DFT results

## As2 C3 Zr5 in No. 166
DFT-r2SCAN results
4d-projected electron count per Zr site in the occupied bands: 2.9
2p-projected electron count per C site in the occupied bands: 3.3
mean energy of the filled carbon 2p states measured from the Fermi level: -2.96 eV
4s-projected electron count per As site in the occupied bands: 1.5
mean energy of the filled arsenic 4s states measured from the Fermi level: -10.96 eV
4p-projected electron count per As site in the occupied bands: 3.8

## Cd1 F6 Pb1 Zn1 in No. 163
DFT-r2SCAN results
6s-projected electron count per Pb site in the occupied bands: 1.9
DOS-weighted average of E − E_VBM over occupied Pb 6s states: -4.53 eV
6p-projected electron count per Pb site in the occupied bands: 0.6
DOS-weighted average of E − E_VBM over occupied Pb 6p states: -3.44 eV
4d-projected electron count per Cd site in the occupied bands: 9.9
DOS-weighted average of E − E_VBM over occupied Cd 4d states: -5.90 eV

## Ge1 Sb2 Sc5 in No. 62
DFT-r2SCAN results
3d-projected electron count per Sc site in the occupied bands: 1.9
mean energy of the filled scandium 3d states measured from the Fermi level: -1.70 eV
4s-projected electron count per Ge site in the occupied bands: 1.4
mean energy of the filled germanium 4s states measured from the Fermi level: -8.73 eV
4p-projected electron count per Ge site in the occupied bands: 3.5
mean energy of the filled germanium 4p states measured from the Fermi level: -2.37 eV

## HgCdZnF6 in P-31c
DFT-r2SCAN results
5d-projected electron count per Hg site in the occupied bands: 9.9
DOS-weighted average of E − E_VBM over occupied Hg 5d states: -3.58 eV
4d-projected electron count per Cd site in the occupied bands: 10
DOS-weighted average of E − E_VBM over occupied Cd 4d states: -5.15 eV
3d-projected electron count per Zn site in the occupied bands: 10
DOS-weighted average of E − E_VBM over occupied Zn 3d states: -2.72 eV

## Ga1 Ir1 Sc2 in No. 123
DFT-r2SCAN results
4p-projected electron count per Ga site in the occupied bands: 2.5
mean energy of the filled gallium 4p states measured from the Fermi level: -2.68 eV

## Ca2 Ga3 Pt4 Y1 in No. 115
DFT-r2SCAN results
4p-projected electron count per Ga site in the occupied bands: 2.4
mean energy of the filled gallium 4p states measured from the Fermi level: -3.25 eV

## La2 Mn1 N5 Ta1 in No. 36
DFT-r2SCAN results
5d-projected electron count per La site in the occupied bands: 1.4
mean energy of the filled lanthanum 5d states measured from the Fermi level: -3.96 eV
4f-projected electron count per La site in the occupied bands: 0.2
mean energy of the filled lanthanum 4f states measured from the Fermi level: -3.07 eV
3d-projected electron count per Mn site in the occupied bands: 5.1
mean energy of the filled manganese 3d states measured from the Fermi level: -4.20 eV

## Ba4GeAt4 in C2/m
r2SCAN+rVV10 results
5p-projected electron count per Ba site in the occupied bands: 6.0
DOS-weighted average of E − E_VBM over occupied Ba 5p states: -14.10 eV
4s-projected electron count per Ge site in the occupied bands: 1.7
DOS-weighted average of E − E_VBM over occupied Ge 4s states: -6.57 eV
4p-projected electron count per Ge site in the occupied bands: 4.5
DOS-weighted average of E − E_VBM over occupied Ge 4p states: -0.35 eV